We ran AM05 on Ga<sub>3</sub>Al<sub>2</sub>P<sub>4</sub>As [R3m] (remark: doubtful: it includes the strain energy of another functional's geometry) and found that its formation energy is -0.4 eV per atom.

We ran r²SCAN on CrB-type ZrSi and found that its mean on site force constant (Zr) is 198 N/m and its mean on site force constant (Si) is 181 N/m.

When holes in Ca<sub>2</sub>Zn<sub>2</sub>As<sub>3</sub> [C2/m] is calculated with r2SCAN + spin-orbit coupling (remark: The undoped crystal's own electrons and holes change the coefficient by 10 μV/K or more up to 10¹⁸ per cm³ at 600 K and up to 10¹⁹ at 900 K, and the second set's often at heavier doping and lower temperature too. Those values hang on the gap, and on giving electrons and holes the same relaxation time. r2SCAN usually makes a gap too narrow. HSE06 gives these bands a gap of 0.80 eV), the Seebeck coefficient at 600 K (doping 1e+18 per cm³) is 358 μV/K, the Seebeck coefficient at 600 K (doping 1e+19 per cm³) is 354 μV/K, the Seebeck coefficient at 600 K (doping 1e+20 per cm³) is 164 μV/K and the Seebeck coefficient at 600 K (doping 1e+21 per cm³) is 27 μV/K.

When C16H15N3O2 [P-1] is calculated with r2SCAN+rVV10, the energy above hull is 159 meV/atom, the cohesive energy is 5.12 eV/atom and the density is 1.48 g/cm³.

When Ba<sub>3</sub>La<sub>7</sub>Cr<sub>7</sub>Ti<sub>3</sub>O<sub>30</sub> [P1] is calculated with r2SCAN+U, the elastic constant (C45) is -0.8 GPa, the elastic constant (C46) is -2.1 GPa and the elastic constant (C56) is -0.8 GPa.

We ran r²SCAN on Ca<sub>5</sub>InAl<sub>2</sub> [I4/mcm] and found that its states at the Fermi level is 0.56 per eV per atom.

We ran r²SCAN on Pd<sub>12</sub>SnSb<sub>3</sub> [P4/mmm] and found that its interband ε2 (0.5 eV) is 47, its interband ε2 (0.75 eV) is 17, its interband ε2 (1 eV) is 20, its interband ε2 (1.25 eV) is 29, its interband ε2 (1.5 eV) is 40 and its interband ε2 (2 eV) is 34.

When electrons in ZnCl2 [I-42d] is calculated with r2SCAN + spin-orbit coupling, the highest power factor over relaxation time (300 K) is 2.7 ×10¹⁰ W/(m K² s), the highest power factor over relaxation time (600 K) is 7.4 ×10¹⁰ W/(m K² s) and the highest power factor over relaxation time (900 K) is 13 ×10¹⁰ W/(m K² s).